First-principles data

1. Al(100)/Bi12GeO20(100): r2SCAN+rVV10 (remark: this method failed a lab check: work of separation) separation work 1.77 J m-2
2. Cu4AuZn5 [P4/mmm, tetragonal]: r²SCAN V/N 13.1 A^3/atom